DFT results

CaPd2Si2 (No. 139), interstitial Pd diffusion, path: the easiest that leads in all three directions
functional: r2SCAN on a learned potential's paths
migration barrier in all three directions: 1.49 eV

W2Mn3Si (P63/mmc)
functional: DFT (r2SCAN)
largest atomic moment: 1.90 μB
magnetisation: 0.00 T
size of the spin polarisation at Fermi level: 0.00 %
lead of parallel spins over the best other order: -23 meV per magnetic atom

NiTaF6 (No. 12)
functional: rev-vdW-DF2
net moment: 0.12 μB/atom

GaPSe4 (No. 16)
functional: r2SCAN+rVV10
mean Bader basin volume (Ga): 14.2 Å³
mean Bader basin volume (P): 14.9 Å³
mean Bader basin volume (Se): 34.8 Å³

Hg3TeS2 (No. 9)
functional: r2SCAN + spin-orbit coupling
remark: The undoped crystal's own electrons and holes change the coefficient by 10 μV/K or more up to 10¹⁹ per cm³ at 300 K, up to 10²⁰ at 600 K and up to 10²⁰ at 900 K, and the second set's often at heavier doping and lower temperature too. Those values, of which some even have their sign reversed, hang on the gap, and on giving electrons and holes the same relaxation time. r2SCAN usually makes a gap too narrow
undoped Seebeck coefficient (best conducting, 300 K): -41 μV/K
undoped Seebeck coefficient (best conducting, 600 K): -35 μV/K
undoped Seebeck coefficient (best conducting, 900 K): -31 μV/K
undoped Seebeck coefficient (second, 300 K): -90 μV/K
undoped Seebeck coefficient (second, 600 K): -70 μV/K
undoped Seebeck coefficient (second, 900 K): -60 μV/K

NiCuZn2 (No. 123)
functional: DFT (r2SCAN)
resistivity at 300 K (a): 6.2 μΩ cm
resistivity at 300 K (c): 3.8 μΩ cm

(0 1 0) Zn2SnSiN4 surface (No. 31)
functional: r2SCAN+rVV10
surface energy: 1.43 J/m2

TiRuAl2 (No. 216)
functional: vdW-DF-cx
remark: doubtful: it includes the strain energy of another functional's geometry
energy of formation: -0.55 eV/atom

zircon-type hafnium silicate, negative charge carriers (e⁻)
functional: HSE06 + spin-orbit coupling
highest power factor over relaxation time (300 K): 38 ×10¹⁰ W/(m K² s)
highest power factor over relaxation time (600 K): 62 ×10¹⁰ W/(m K² s)
highest power factor over relaxation time (900 K): 71 ×10¹⁰ W/(m K² s)

Sr4Cu3Zn (No. 25)
functional: DFT (r2SCAN)
remark: metallic, and in good metals electrons carry most of the heat
bulk over shear modulus: 2.05
longitudinal sound speed: 3.19 km/s
transverse sound speed: 1.74 km/s
mean sound speed: 1.94 km/s
Debye temperature: 187 K
minimum lattice thermal conductivity: 0.39 W/(m K)

Ca2Al2Ge2Te (No. 166)
functional: DFT (r2SCAN)
density: 3.96 g/cm³
energy above competing phases: 24 meV/atom
cohesive energy: 3.92 eV/atom

CaMg2Ag (No. 129)
functional: DFT (r2SCAN)
absorption of a small sphere in water (400 to 700 nm): 22 μm²/μm³
absorption of a small sphere in water (700 to 1350 nm): 2.7 μm²/μm³

GeS2 (germanium disulfide) (No. 7), Pb on the Ge site (PbGe) (site 1 of 6), sublattice concentration 1/12
functional: DFT (PBEsol)
computed widest gap near the Fermi level: 1.281 eV
computed gap between filled and empty levels: 1.281 eV
measured: undoped GeS2 (amorphous): optical gap = 3.07 eV (298 K, Tauc gap)

In5Ga2Sn4 (No. 12)
functional: DFT (r2SCAN)
computed band gap: 0.00 eV

orthorhombic ZnGeN2 (Pna21)
functional: DFT (r2SCAN)
net moment: 0.00 μB/atom

Rb2Hf3OF12 (No. 166)
functional: DFT (r2SCAN)
rms displacement along one axis at 298 K (Rb): 0.140 Å
rms displacement along one axis at 298 K (Hf): 0.068 Å
rms displacement along one axis at 298 K (O): 0.080 Å
rms displacement along one axis at 298 K (F): 0.104 Å